First-principles data

SrBeF4 (space group P21/c) by r2SCAN shifted to the HSE06 gap → onset of direct absorption at 1 per μm 10.14 eV, calculated onset above band gap 0.15 eV, onset of direct absorption at 10 per μm 10.82 eV, direct absorption at 589 nm 0.00 per μm, efficiency of an ideal solar cell 0.5 μm thick by direct absorption 0.0 %
P-6m2 WN(10-10) on Cmcm Pd3S(001) by r2SCAN+rVV10 → shortest distance across 2.03 Å
HfZr2Fe9 (space group R-3m) by r2SCAN → mean Bader basin volume (Hf) 14.9 Å³, mean Bader basin volume (Zr) 14.2 Å³, mean Bader basin volume (Fe) 14.1 Å³
Rb3OI (space group Pm-3m) by PBEsol → lowest optical phonon at the zone centre (negative if imaginary) 40.96 cm⁻¹